Simulation summary

r2SCAN+U+rVV10 run on InSnVBr6 (P312) finished: net magnetic moment = 0.00 μB/formula unit
r2SCAN+U run on Bi2CuFeO6 (R3) finished: magnetic moment per formula unit = 3.0 μB
r2SCAN run on Na2Tl2V2O7 (P-3) finished: net moment per formula unit = 0.00 μB
r2SCAN+rVV10 run on Lu5Sn3O (P6_3/mcm) finished: total spin moment = 0.00 μB per formula unit
r2SCAN run on Pt5Ge2 (P6_3cm) finished: total magnetic moment = 0.00 μB/formula unit
vdW-DF-C09 run on NaLiMnI4 (I-4) (remark: another spin order may be lower) finished: net moment per formula unit = 5.00 μB
r2SCAN run on Cs2RbLaF6 (P2_1/c) finished: magnetic moment = 0.00 μB/formula unit
r2SCAN run on TlGdSe2 (P6_3/mmc) finished: total spin moment = 0.00 μB/formula unit
r2SCAN run on Sc7B8O3 (R-3m) finished: magnetic moment = 0.00 μB/formula unit
r2SCAN run on chalcopyrite-type BeSiP2 finished: magnetic moment = 0.00 μB/formula unit
r2SCAN+rVV10 run on HfSiSe (P4/nmm) finished: magnetic moment = 0.00 μB/formula unit
r2SCAN run on ZrTa2N (I4/mmm) finished: total spin moment per formula unit = 0.00 μB